compound & symmetry & system & functional & remark & result \\
\hline
orthorhombic Pd5Ag & No. 59 & - & r2SCAN & - & volume magnetization μ0M 0.19 T; electron spin polarisation at εF -50 % \\
orthorhombic YSc3Rh2 & No. 26 & - & r2SCAN & - & Im ε_inter at ħω = 0.5 eV 60; Im ε_inter at ħω = 0.75 eV 39; Im ε_inter at ħω = 1 eV 26; Im ε_inter at ħω = 1.25 eV 26; Im ε_inter at ħω = 1.5 eV 24; Im ε_inter at ħω = 2 eV 16 \\
monoclinic Zr3Cu4Al2 & No. 12 & - & r2SCAN & - & hyperbolic window width 0.00 eV; average interband ε₂ between 800 and 2500 nm 42 \\
La2CuSnO6 & P21/m & at 300 K & r2SCAN & - & a-axis phonon thermal conductivity κph 3.0 W/m·K; LTC along the b-axis 3.4 W/m·K; lattice part of the thermal conductivity along c 2.1 W/m·K \\
TlHgAuTe2 & P2/c & - & r2SCAN+rVV10 & - & reflectivity (450 nm) 42 %; reflectivity (550 nm) 40 %; reflectivity (633 nm) 41 %; reflectivity (650 nm) 42 % \\
CuPt-type In0.5Ga0.5P & - & (11-20) slab & r2SCAN+rVV10 & - & valence band maximum below the vacuum level 5.43 eV \\
CrCoP2 & Pmc21 & - & r2SCAN & - & EFG Vzz (Cr) 4.39 ×10²¹ V/m²; Cr quadrupolar asymmetry parameter ηQ 0.81; magnitude of CQ(Cr) 15.9 MHz; highest pure quadrupole resonance frequency of chromium 8.79 MHz; EFG Vzz (Co) 2.59 ×10²¹ V/m²; Co quadrupolar asymmetry parameter ηQ 0.22 \\
tetragonal Y2Pd3AgAl4 & No. 115 & - & r2SCAN & - & C11 111 GPa; C12 106 GPa; C13 108 GPa; C33 122 GPa; C44 41.9 GPa; C66 33.9 GPa \\
Mg3NiO4 & Pm-3m & - & r2SCAN+U & - & E_form -2.61 eV per atom \\
CaLa3Co8P8 & P4/mmm & - & r2SCAN & - & EFG Vzz (Ca) -0.77 ×10²¹ V/m²; Ca quadrupolar asymmetry parameter ηQ 0.00; magnitude of CQ(Ca) 0.763 MHz; highest pure quadrupole resonance frequency of calcium 0.163 MHz \\
tetragonal TaWMo2 & No. 123 & - & r2SCAN & - & Im ε_inter at ħω = 0.5 eV 10; Im ε_inter at ħω = 0.75 eV 21; Im ε_inter at ħω = 1 eV 30; Im ε_inter at ħω = 1.25 eV 34; Im ε_inter at ħω = 1.5 eV 34; Im ε_inter at ħω = 2 eV 21 \\
orthorhombic Rb4Mg2SnSi & No. 38 & - & PET-OMat-S (machine-learned potential) & - & K0 12 GPa \\
tetragonal La2RhPdAs2O2 & No. 115 & - & r2SCAN & - & minimum La–O interatomic distance 2.40 angstrom; minimum Pd–As interatomic distance 2.46 angstrom; minimum Rh–As interatomic distance 2.46 angstrom \\
tetragonal NiPtSi & No. 129 & - & r2SCAN & - & modulus of rigidity 78.1 GPa; modulus of elasticity 211 GPa; lateral contraction ratio ν 0.35; calculated density 12.3 g/cm3; bulk modulus (K) 229 GPa; universal anisotropy factor AU 0.25 \\
trigonal Sc3InAl2N6 & No. 164 & - & PBEsol & without LO-TO splitting & highest optical phonon frequency at Γ 714 cm-1 \\
diamond-cubic Ge & Fd-3m & Sn on Ge's site next to Sn on Ge's site & HSE06 & - & binding energy of the complex for Sn_Ge^{×} + Sn_Ge^{×} → (Sn_Ge-Sn_Ge)^{×} (energy cost of separating the pair) -0.10 eV \\